Within r2SCAN, Co4Pt20BP3 (space group P4/mmm) is found to have a formation enthalpy of -0.3 eV/atom.

Hydrogen in an interstitial position in amorphous Sr0.2Ti0.2O0.6 (mean value for the sites sampled) was studied in HSE06 (remark: this method missed its lab check; a learned potential made the glass), where its -1 → 0 charge transition level above the valence band top, atoms fixed in the relaxed structure of charge state -1 equals 0.45 eV and its -1 → 0 charge transition level below the conduction band bottom, atoms fixed in the relaxed structure of charge state -1 equals 4.36 eV.

Within HSE06, La2TaO6H (space group P21) is found to have a mean atomic volume of 14 Å³ per atom.

Within r²SCAN, from the elastic constants, Gd3SbO3 (space group C2/m) is found to have a polycrystalline longitudinal sound velocity of 4.52 km/s, a polycrystalline shear wave velocity vs of 2.39 km/s and a θD from the elastic constants Cij of 297 K.

the nickel iridium oxide NiIrO4 (space group Cmmm) was studied in r2SCAN, where its formation enthalpy equals -1.0 eV/atom.

Within r²SCAN+rVV10, amorphous W0.4Pb0.36Te0.24O2.04 (remark: a learned potential made the glass) is found to have a harmonic heat capacity at 500 K of 0.320 J g⁻¹ K⁻¹ and a harmonic heat capacity at 600 K of 0.330 J g⁻¹ K⁻¹.

Within HSE06, the (11-20) surface of CdAlAsSe (space group R3m) (4.1 Å film) is found to have a surface electron affinity of 3.3 eV.

Within r2SCAN, omega-phase Ti is found to have a frequency of the most intense Raman mode of 187 cm⁻¹.

Within r2SCAN, Sr3Ag4Sn4 (space group Immm) is found to have a bandwidth of hyperbolic dispersion of 0.00 eV and an average interband ε₂ between 800 and 2500 nm of 25.

amorphous Ta0.52Ba0.19Ti0.17Nb0.12O2.13 was studied in r²SCAN+rVV10 (remark: a learned potential made the glass), where its dens. equals 6.337 g/cm^3, its E-modulus equals 78.6 GPa, its mean cation coordination number equals 6.24, its average bond length d_avg equals 2.199 angstrom and its E_form equals -3.14 eV/atom.

Within r²SCAN+rVV10, an Ir(111) coating on β-YF3-type YF3(111) (remark: this method failed a lab check: a work of adhesion's change between two substrates) is found to have an interfacial work of separation of 0.62 J/m^2, a work of adhesion Wad (at most 2γ_metal) of 0.62 J/m^2 and an equilibrium contact angle of 142 °.

the strontium copper oxide Sr2Cu2O5 (space group Pbam) was studied in HSE06 + spin-orbit coupling, where its intrinsic carrier conc. (T = 300 K) equals 9.1e+16 per cm³, its intrinsic carrier conc. (T = 600 K) equals 5.1e+18 per cm³ and its intrinsic carrier conc. (T = 900 K) equals 3e+19 per cm³.

Within r²SCAN+rVV10, the cesium potassium indium antimonide CsKIn2Sb8 (space group P2) is found to have a mean atomic volume of 38 Å³ per atom.

CaAuAl intermetallic (space group P-62m) was studied in OFR2, where its calculated bandgap equals 0.0 eV.

the cesium potassium thallium chloride CsK2TlCl4 (space group P2/m) was studied in B3PW91, where its calculated bandgap equals 5.6 eV.

A nitrogen substitutional on oxygen in cesium lithium titanium oxide Cs3LiTi7O16 (space group P1) (Wyckoff site 1a, x = 0.45, y = 0.33, z = 0.58) was studied in HSE06 (remark: further charges may be stable), where its (3+/2+) triple donor level above the valence band equals 1.75 eV, its (3+/2+) triple donor level below the conduction band equals 2.81 eV, its (2+/+) double donor level above the valence band equals 1.76 eV, its (2+/+) double donor level below the conduction band equals 2.80 eV, its (+/-) transition level above the valence band equals 1.76 eV and its (+/-) transition level below the conduction band equals 2.80 eV.